Computed values

La2Pd2Pt6P (space group Amm2, #38); r²SCAN; resistivity–mean free path product along the worst axis 33.8 ×10⁻¹⁶ Ω m²
AcSi7P10 (space group P1, #1); r²SCAN; resistivity–mean free path product along the worst axis 51.3 ×10⁻¹⁶ Ω m²
TaCo3In2 (space group P4/mmm, #123); r²SCAN; resistivity–mean free path product along the worst axis 112 ×10⁻¹⁶ Ω m²
TiNbSnC (space group P-3m1); r²SCAN; resistivity–mean free path product along the worst axis 44.6 ×10⁻¹⁶ Ω m²
MgIr5 (space group R32); r²SCAN; resistivity–mean free path product along the worst axis 13.3 ×10⁻¹⁶ Ω m²
LuRuGe (space group Pnma, #62); r²SCAN; resistivity–mean free path product along the worst axis 27.7 ×10⁻¹⁶ Ω m²
Co7Pt3 (space group C2/m); r²SCAN; resistivity–mean free path product along the worst axis 12.1 ×10⁻¹⁶ Ω m²; spin polarization P of the electric current 58 %
NaCu3F6 (space group Cmmm, #65); r2SCAN+U; resistivity–mean free path product along the worst axis 71.9 ×10⁻¹⁶ Ω m²; spin polarization P of the electric current -100 %
Cr2Co3Ni3 (space group Pmmm); r²SCAN; resistivity–mean free path product along the worst axis 13.9 ×10⁻¹⁶ Ω m²; spin polarization P of the electric current 36 %
La2MgS3 (space group P-3m1, #164); r²SCAN; resistivity–mean free path product along the worst axis 583 ×10⁻¹⁶ Ω m²
La2Pd2Ga (space group P4/mbm, #127); r²SCAN; resistivity–mean free path product along the worst axis 18.4 ×10⁻¹⁶ Ω m²
CaInSn2 (space group P4/mmm); r²SCAN; resistivity–mean free path product along the worst axis 14.3 ×10⁻¹⁶ Ω m²
Y6Zn2Ga (space group Immm); r²SCAN; resistivity–mean free path product along the worst axis 48.5 ×10⁻¹⁶ Ω m²
Y3Se (space group P-6m2, #187); r2SCAN+rVV10; resistivity–mean free path product along the worst axis 106 ×10⁻¹⁶ Ω m²
Au2InSb (space group P-6m2, #187); r²SCAN; resistivity–mean free path product along the worst axis 15.9 ×10⁻¹⁶ Ω m²
Ca4HfTa3N8 (space group R-3m, #166); r²SCAN; resistivity–mean free path product along the worst axis 22.9 ×10⁻¹⁶ Ω m²